Crystal & Symmetry & Theory & Cell volume V (Z = 1) [Å³] \\
\hline
RbInGeBr6 & P312 & r²SCAN & 335.7 \\